First-principles data

Q: What does r2SCAN give for Ti2IrAu2 (space group I4/mmm, #139)?
A: The net magnetic moment is 0.00 μB per formula unit.

Task: estimate the r2SCAN+rVV10 result for CoS2 (space group P-3m1).
Answer: magnetic moment per formula unit 0.00 μB